the LaAlO$_{3}$/BiGaO$_{3}$ heterojunction, (001) orientation, at the in-plane lattice constant of BiGaO$_{3}$ was studied in a dielectric-dependent hybrid+SOC, where its band offset VBM(LaAlO$_{3}$) − VBM(BiGaO$_{3}$) equals -0.918 eV, its computed bandgap of LaAlO$_{3}$ equals 5.406 eV and its computed bandgap of BiGaO$_{3}$ equals 3.294 eV.
SrZnOS (space group Pnma, no. 62) was studied in DFT (r2SCAN), where its average electron effective mass equals 0.30 mₑ.
Mn$_{3}$O$_{4}$F$_{2}$ (space group C2/m, no. 12) was studied in r2SCAN+U, where its normalized volume derivative of the magnetic moment, (V/M)(dM/dV) equals 0.34 and its bulk modulus equals 186 GPa.
Within hybrid DFT (HSE06), TiO$_{2}$ (space group C2/m, no. 12) (in the HfO$_{2}$ lattice) is found to have a computed min. direct gap of 3.649 eV. Measurements on unstrained TiO2 (anatase, I41/amd) find a smallest direct gap of 3.5 eV.
Ca$_{2}$Cd$_{3}$O$_{5}$ (space group C2/m, no. 12) was studied in DFT (r2SCAN), where its DOS effective mass m$_{d}$* of the conduction band equals 0.27 mₑ, its effective density of states at the conduction band edge at room temperature equals 3.5e+18 cm^-3, its splitting between the lowest and second-lowest conduction bands equals 2.21 eV, its m$_{h}$ equals 1.8 mₑ, its hole density-of-states effective mass equals 6.5 mₑ and its valence-band effective DOS at room temperature equals 4.1e+20 cm^-3.
Within DFT (r2SCAN), Zr$_{2}$RhGa$_{3}$ (space group Cm, no. 8) is found to have an average QTAIM atomic volume of Zr of 15.0 Å³, an average QTAIM atomic volume of Rh of 21.3 Å³ and an average QTAIM atomic volume of Ga of 17.5 Å³.
Within DFT (r2SCAN), Ga$_{2}$RuO$_{6}$ (space group P2$_{1}$/c, no. 14) is found to have a site magnetic moment (max.) of 0.45 μ_B and a saturation magnetisation μ_0M_s of 0.00 T.
Iodine replacing tellurium ($\mathrm{I_{Te}}$) in BaAl$_{2}$Te$_{4}$ (space group P4/nbm, no. 125) (optimal growth conditions for forming the defect) was studied in r2SCAN+rVV10 with HSE06 band edges (remark: further charges may be stable), where its E$_{form}$ at the VBM (q = +1) equals -0.56 eV and its E$_{form}$ at the VBM (q = -1) equals 4.13 eV.
Within DFT (r2SCAN), La$_{6}$Mg$_{2}$CO (space group Fm$\bar{3}$m, no. 225) is found to have a modulus of elasticity in shear of 31.8 GPa, an E-modulus of 79.7 GPa, a Poisson's ratio σ of 0.25, a volumetric mass density of 5.32 g/cm³, a bulk modulus of 54.1 GPa and a universal anisotropy index (5G_V/G$_{R}$ + K$_{V}$/K$_{R}$ − 6) of 0.00.
Within r2SCAN+SOC, HgCd$_{2}$Se$_{2}$S (space group Cmc2$_{1}$, no. 36) (remark: The undoped crystal's own electrons and holes change the coefficient by 10 μV/K or more up to 10¹⁸ per cm³ at 600 K and up to 10¹⁹ at 900 K, and the second set's often at heavier doping and lower temperature too. Those values, of which some even have their sign reversed, hang on the gap, and on giving electrons and holes the same relaxation time. r2SCAN usually makes a gap too narrow. HSE06 gives these bands a gap of 1.11 eV) is found to have a thermopower S (undoped, a direction, 600 K) of -450 μV/K, a thermopower S (undoped, a direction, 900 K) of -293 μV/K, an intrinsic Seebeck coefficient along the b axis at 600 K of -442 μV/K, an intrinsic Seebeck coefficient along the b axis at 900 K of -291 μV/K, a thermopower S (undoped, c direction, 600 K) of -470 μV/K and a thermopower S (undoped, c direction, 900 K) of -308 μV/K.
Sc$_{3}$Zn$_{2}$Al$_{2}$ (space group C2/m, no. 12) was studied in DFT (r2SCAN), where its unscreened free-carrier plasma energy ħω_p equals 2.84 eV, its minimum unscreened plasma energy over polarizations equals 2.67 eV, its energy of the lowest-lying plasmon equals 13.99 eV, its solar absorptance of an opaque sample equals 44 %, its T$_{lum}$ (film thickness 10 nm) equals 23 % and its width of the photon-energy range with hyperbolic dispersion equals 0.00 eV.
Within DFT (r2SCAN), Au$_{3}$Sb$_{2}$ (space group C2/c, no. 15) is found to have an interband contribution to ε$_{2}$ at 3 eV of 13 and an interband contribution to ε$_{2}$ at 5 eV of 6.6.
F on O's site in normal spinel Mg2TiO4 (space group Fd-3m) (in the growth that favours it most) was studied in r2SCAN with HSE06 band edges, where its E$_{form}$ at the VBM (q = +1) equals -3.40 eV, its E$_{form}$ at the VBM (q = 0) equals 1.12 eV and its E$_{form}$ at the VBM (q = -1) equals 6.52 eV.
RhAg2KCl8 (space group No. 2) was studied in r2SCAN+rVV10, where its formation energy equals -0.94 eV/atom.
Rh$_{3}$ZnC (space group Pm$\bar{3}$m, no. 221) was studied in DFT (r2SCAN), where its volume-normalized absorption cross section of a small nanosphere in water (400–700 nm) equals 14 μm²/μm³ and its volume-normalized absorption cross section of a small nanosphere in water (700–1350 nm) equals 3.6 μm²/μm³.
Within DFT (r2SCAN), Ta$_{3}$Sb(PO$_{4}$)$_{6}$ (space group R3, no. 146) (at a temperature of 300 K) is found to have a frequency ω at which the normalized cumulative κ$_{L}$ reaches 50% of 40 cm-1.
The (1 1 0) face of CuC$_{2}$N$_{3}$ (space group Cmcm, no. 63) (terminated by N over 2 C, from the bulk band edges) was studied in r2SCAN+rVV10, where its surface EA equals 3.51 eV.
trigonal GaAsO$_{4}$ (0001)/trigonal GaPO$_{4}$ (0001), lattice match 2 was studied in r2SCAN+rVV10, where its shortest interfacial contact distance equals 1.83 Å.
Within SOGGA11, C$_{6}$F$_{4}$I$_{2}$ (space group P2$_{1}$/c, no. 14) is found to have a computed energy band gap of 3.21 eV.
Within r2SCAN+rVV10, In$_{2}$Te$_{5}$ (space group C2/m, no. 12) is found to have a bulk modulus B$_{0}$ of 20 GPa.
Ba$_{2}$Pt$_{4}$Ge$_{3}$As (space group P$\bar{4}$m2, no. 115) was studied in DFT (r2SCAN), where its distance between the nearest platinum and arsenic atoms equals 2.57 Å, its distance between the nearest platinum and germanium atoms equals 2.57 Å and its distance between the nearest barium and germanium atoms equals 3.36 Å.
Within rev-vdW-DF2, Ni$_{6}$AuAg$_{3}$Sn$_{2}$ (space group P3m1, no. 156) (remark: doubtful: it includes the strain energy of another functional's geometry) is found to have a formation energy of 0.04 eV/atom.
Pt$_{3}$Ag$_{7}$ (space group Pmm2, no. 25) was studied in DFT (PBEsol) (remark: without LO-TO splitting), where its maximum zone-center phonon frequency (no LO-TO splitting) equals 187 cm-1.
The (10$\bar{1}$1) face of w-BAs (terminated by B over As, from the bulk band edges) was studied in DFT (r2SCAN), where its surface EA equals 3.41 eV.